Task: estimate the r2SCAN+rVV10 result for C$_4$H$_{12}$Cl$_4$Se$_2$Te (P2$_1$/c, monoclinic).
Answer: elastic constant (C46) 1.7 GPa

Q: What does r2SCAN+rVV10 give for the (100) surface of C2H12N6O6S2Zn (Fdd2) (ending in H over N (out of NO), 2 H (out of H3N), CNS (out of CNSO), O (out of CNSO), O, H, HN (out of H3N), O (out of NO), H, ZnH2 and NO)?
A: The outer atoms move out from slab middle (H) is -1.42 Å.

Task: estimate the r2SCAN meta-GGA result for thallium indium disulfide-III.
Answer: bulk over shear modulus 2.12, longitudinal sound speed 3.63 km/s, transverse sound speed 1.95 km/s, mean sound speed 2.18 km/s, Debye temperature 225 K and minimum lattice thermal conductivity 0.50 W/(m K)

Task: estimate the DFT (PBEsol) result for AlBAs$_2$ (P$\bar{4}$m2, tetragonal) (+1.5% (001) biaxial strain).
Answer: energy relative to the unstrained cell 4.208 meV/atom and mean in-plane stress, positive in tension 2.459 GPa